ZnScInSe4 in C2/c, monoclinic | r2SCAN+rVV10 | crystal density: 4.98 g/cc | energy relative to competing phases: 14 meV atom⁻¹ | cohesive energy: 3.94 eV per atom